Simulation summary

According to GFN1-xTB (tight binding), zinc-blende GeSn has a conventional cell volume (8 atoms) of 226.2 Å³.